Computed values

compound, space group, system, method, formation energy with Fermi level in mid gap [eV]
Ag2InGaTe4, I-4, "Mg on In's site, in the growth that favours it most", r2SCAN+rVV10 with HSE06 band edges, 0.18
zinc-blende GaAs, F-43m, "As vacancy, in the growth that favours it most", r2SCAN with HSE06 band edges, 2.77